DFT results

cubic CO$_2$ (Pa$\bar{3}$) / r2SCAN+rVV10 / cell volume V: 161.2 Å³ / number of formula units Z: 4
LiB (Fd-3m) / r2SCAN / unit cell volume (16 atoms): 112.3 Å³
tetragonal TaNbNi$_4$ (P4/mmm) / r2SCAN / unit cell volume: 77.64 Å³ / number of formula units Z: 1 / volume per atom: 12.94 Å³
WC-type VN (P$\bar{6}$m2) / GFN1-xTB (tight binding) / unit cell volume (2 atoms): 15.55 Å³
monoclinic Fe$_3$OF$_5$ (C2/m) / PBE+U / conventional cell volume (36 atoms): 441.4 Å³
tetragonal HfTi$_2$ZnN (P4/mmm) / r2SCAN / unit cell volume (5 atoms): 73.45 Å³
cubic TaRuNi$_4$ (F$\bar{4}$3m) / MACE-MPA-0 (machine-learned potential) / volume of the conventional unit cell: 296.4 Å³ / number of formula units Z: 4
Hf4Ta3 (P6/mmm) / r2SCAN / volume of the unit cell: 143.4 Å³ / number of atoms in the cell: 7
Mg3PN3 (P63/mmc) / OFR2 / volume of the conventional unit cell (Z = 2): 181.0 Å³
tetragonal CsAuBrCl$_2$ (P4/mmm) / r2SCAN / unit cell volume: 641.8 Å³ / number of formula units Z: 4 / volume per atom: 32.09 Å³
orthorhombic GaAlPSb (Pmm2) / LDA / cell volume V: 95.09 Å³ / number of formula units Z: 1
orthorhombic CBr$_4$N$_2$S$_3$ (Pna2$_1$) / PET-OMAD-S+D3(BJ) (machine-learned potential) / volume of the unit cell: 858.2 Å³ / number of atoms in the cell: 40
Ti5O (C2/c) / r2SCAN / conventional cell volume: 356.9 Å³ / number of atoms in the cell: 24
trigonal WMoS$_2$Se$_2$ (P3m1) / PBE+D3(BJ) / unit-cell volume: 222.2 Å³ / number of formula units Z: 2 / volume per atom: 18.52 Å³
tetragonal Y$_2$Lu$_5$GaN$_8$ (P4/mmm) / r2SCAN / conventional cell volume (Z = 1): 212.6 Å³
tetragonal Cs$_3$Ag$_2$Cl$_3$IBr (I$\bar{4}$m2) / PBEsol / cell volume V: 745.2 Å³ / number of formula units Z: 2
monoclinic Te$_3$S$_2$O$_{15}$ (P2$_1$/m) / r2SCAN+D4 / volume of the conventional unit cell (Z = 2): 512.4 Å³
tetragonal PtPdPb$_4$ (P4/mmm) / r2SCAN / unit-cell volume (Z = 1): 153.9 Å³
monoclinic RbHClF (Cm) / r2SCAN / unit cell volume (8 atoms): 200.4 Å³
trigonal Y$_3$SeS$_2$ (P$\bar{3}$m1) / optB88-vdW / volume of the conventional unit cell: 132.1 Å³ / number of formula units Z: 1
L10 CrPt / MS-PBEl / volume of the conventional unit cell (Z = 1): 27.57 Å³ / volume per atom: 13.79 Å³
orthorhombic WRuP$_2$ (Pmn2$_1$) / PET-MAD-S 1.6 (machine-learned potential) / volume of the unit cell: 111.6 Å³ / number of atoms in the cell: 8 / volume per atom: 13.95 Å³
orthorhombic Zr$_3$CuN (Cmcm) / HSE06 / unit cell volume (Z = 4): 330.5 Å³ / volume per atom: 16.53 Å³
monoclinic Al$_8$BC$_5$ (Cm) / r2SCAN+rVV10 / cell volume V: 330.7 Å³ / number of formula units Z: 2 / volume per atom: 11.81 Å³
monoclinic Er$_2$Rh$_2$ZnGa$_3$ (Cm) / r2SCAN / volume of the conventional unit cell (16 atoms): 281.6 Å³ / volume per atom: 17.60 Å³
fluorite-type PtSn$_2$ / PET-OMAD-S (machine-learned potential) / cell volume: 268.2 Å³ / number of atoms in the cell: 12 / volume per atom: 22.35 Å³
LaIrSi3 (I4mm) / PBE / unit-cell volume: 182.9 Å³ / number of formula units Z: 2
trigonal Nb$_3$MoAl$_2$C$_2$ (P3m1) / r2SCAN / unit-cell volume: 113.7 Å³ / number of atoms in the cell: 8
tetragonal CsBaBi (P4/nmm) / r2SCAN / unit cell volume: 334.4 Å³ / number of formula units Z: 2 / volume per atom: 55.73 Å³
alpha-SrMnO$_3$ (P6$_3$/mmc) / r2SCAN+U / unit cell volume: 233.4 Å³ / number of atoms in the cell: 20
tetragonal MgCdSi$_2$P$_4$ (I$\bar{4}$) / r2SCAN / cell volume (16 atoms): 336.5 Å³
Hf2GeTe2 (P-3m1) / r2SCAN+rVV10 / cell volume V: 131.1 Å³ / number of formula units Z: 1